Calculated properties

Formula  Symmetry  System  Functional  Remark  Result
mercury gallium oxide HgGa2O4  Fd-3m, cubic  -  r²SCAN  -  B_0 176 GPa
1T-NbSe2  P-3m1  +5.4% shear strain between [11-20] and [0001]  rVV10  -  minimum optical phonon frequency ω_min at the Γ point (imaginary modes negative) 139.1 cm^-1
chromium gallium carbide (Cr2GaC)  P63/mmc, hexagonal  temp. 300 K  r²SCAN  metallic, and in good metals electrons carry most of the heat; the lattice part leaves out scattering by electrons, so may be too high  κ_L,a 16 W m⁻¹ K⁻¹; phonon thermal conductivity along b 16 W m⁻¹ K⁻¹; κ_L,c 9.8 W m⁻¹ K⁻¹
manganese oxide Mn5O8  C2/m, monoclinic  -  r²SCAN+U  -  fully spin-polarised energy range at the top of the valence band 0.14 eV; spin splitting between the conduction band edges 0.65 eV
lanthanum copper silicide LaCu2Si  P63/mmc, hexagonal  -  r²SCAN  -  ρ × λ (worst axis) 21.0 ×10⁻¹⁶ Ω m²; spin polarization P of the electric current -10 %
Ni8AgCu4Sn3 intermetallic  Pmmm, orthorhombic  Co_Ni (next to 2 Ag, 4 Cu, 4 Ni and 2 Sn), on 1 of 16 sublattice sites  PET-OMat-S (machine-learned potential)  -  substitution energy E_sub 0.55 eV
lead cadmium tin selenide Pb2CdSnSe4  P2/m, monoclinic  -  GGA-PBEsol  -  minimum optical phonon frequency ω_min at the Γ point (imaginary modes negative) 33.55 cm^-1
Pd7Se4 (110) grown on Cd (0001)  -  -  r²SCAN+rVV10  -  W_sep 1.80 J m⁻²; minimum distance across the interface d_min 2.61 Å
cesium silver neodymium iodide Cs2AgNdI6  P-3m1, trigonal  -  r²SCAN+rVV10  -  cell volume per atom 42.9 A^3/atom
C8H4ClN2OTl  P21/c, monoclinic  -  r²SCAN+rVV10 shifted to the HSE06 gap  -  photon energy hν at the 1 per micron onset of direct absorption 3.58 eV; calculated absorption edge offset above E_g 0.03 eV; photon energy hν at the 10 per micron onset of direct absorption 3.69 eV; linear absorption coefficient (direct transitions, 589 nm) 0.00 per μm; maximum theoretical PV efficiency for a 0.5-micrometer-thick absorber (direct absorption only) 1.0 %
TiGa2 intermetallic  Cmmm, orthorhombic  -  r²SCAN+D3(BJ)  doubtful: the cells may differ in a second way, such as a distortion that only some of them made, so their differences needn't come from the stated change  D(E) averaged from about 0.4 eV below to about 0.4 eV above E_F 0.614 states/eV per atom
CsRbKSb  P-3m1  -  r²SCAN+rVV10  -  magnitude of e²qQ/h at the Rb site 7.40 MHz; highest zero-field quadrupole resonance frequency of the Rb nuclei 3.70 MHz; K-site V_zz 3.90 ×10²¹ V/m²; quadrupole asymmetry parameter for potassium 0.00; magnitude of e²qQ/h at the K site 5.69 MHz; highest zero-field quadrupole resonance frequency of the K nuclei 2.84 MHz